{"compound": "BaNi3As2", "space_group": "C2/m", "method": "r2SCAN", "L* value": 73, "CIELAB red-green coordinate a*": -1, "CIELAB b*": 7, "C*": 7}
{"compound": "TbPdGa2", "space_group": "Cmcm", "system": "(110) surface, ending in 2 Ga over Pd", "method": "r2SCAN", "isotropic part of the surface stress tensor (positive for tension) [N/m]": 0.3}
{"compound": "CoNiRh2", "space_group": "I-4m2", "method": "r²SCAN+SOC", "Co orbital magnetic moment (spin quantization axis along c) [μB]": 0.082, "Ni orbital magnetic moment (spin quantization axis along c) [μB]": 0.048, "orbital magnetic moment of cobalt with spins along the a axis [μB]": 0.088, "orbital magnetic moment of nickel with spins along the a axis [μB]": 0.056}
{"compound": "Gd2Co3Si5", "space_group": "Ibam", "method": "r2SCAN", "relative change in magnetic moment per unit volumetric strain, (dM/M)/(dV/V)": 0.25, "bulk modulus of elasticity [GPa]": 144}
{"compound": "Ni3Sb", "space_group": "I4/mmm", "method": "r2SCAN", "remark": "without LO-TO splitting", "highest optical phonon frequency at Γ [1/cm]": 253}
{"compound": "TaNiPd2", "space_group": "I4/mmm", "method": "r2SCAN", "shear modulus [GPa]": 97.3, "Young's modulus [GPa]": 256, "Poisson ratio (ν)": 0.32, "theoretical density [g/cm³]": 13.2, "bulk modulus of elasticity [GPa]": 235, "A^U": 0.76}
{"compound": "Au2(SeO3)2(SeO4)", "space_group": "Cmc21", "system": "gold monovacancy", "method": "r²SCAN+rVV10 with HSE06 band edges", "E(+1/-1) - E_VBM [eV]": 1.90, "E_CBM - E(+1/-1) [eV]": 0.77}
{"compound": "Hf3Ta2WN6", "space_group": "P3m1", "system": "-1.5% axial strain in the [11-20] direction", "method": "PET-MAD-S 1.6 (machine-learned potential)", "mean atomic volume [Å3/atom]": 10.8}
{"compound": "Ba3InAs3", "space_group": "Cmce", "method": "r²SCAN+rVV10", "average atomic basin volume of barium from Bader analysis [Å^3]": 30.3, "average atomic basin volume of indium from Bader analysis [Å^3]": 20.5, "average atomic basin volume of arsenic from Bader analysis [Å^3]": 42.7}
{"compound": "B2PAs", "space_group": "Pmc21", "method": "PBEsol+D3(BJ)", "mean atomic volume [Å3/atom]": 12.3}
{"compound": "alpha-Sn", "method": "LDA+SOC", "near-Fermi-level density of states (DOS, window half-width ≈ 0.2 eV) [states/eV per atom]": 0.089}
{"compound": "Hg3ZnSe3Te", "space_group": "Pm", "method": "PET-OMat-S (machine-learned potential)", "Voigt–Reuss–Hill shear modulus [GPa]": 15.32, "VRH-averaged elastic modulus E [GPa]": 40.90, "νH": 0.335, "vL (polycrystal) [km s⁻¹]": 2.960, "transverse acoustic velocity vT in polycrystalline form [km s⁻¹]": 1.475, "θD from the mean sound velocity [K]": 157.8}
{"compound": "rock-salt SrTe(110)", "space_group": "Fm-3m", "system": "outermost layer half a plane of SrTe, subsurface SrTe", "method": "r²SCAN+rVV10", "outward displacement of the outermost Sr atoms relative to the slab centre [angstrom]": -0.25, "outward displacement of the outermost Te atoms relative to the slab centre [angstrom]": 0.01}
{"compound": "Mn2CrTi3(PO4)6", "space_group": "R3", "method": "r²SCAN+U", "net magnetization [T]": 0.16}
{"compound": "Co2FeOsO6", "space_group": "R3", "method": "r²SCAN+U", "B0 [GPa]": 192}
{"compound": "KSb(CO3)2", "space_group": "C2/c", "method": "HSE06", "calculated minimum vertical gap between the valence and conduction bands [eV]": 5.87, "calculated electronic band gap Eg with SOC included [eV]": 5.75, "calculated lowest direct bandgap including spin-orbit interaction [eV]": 5.79}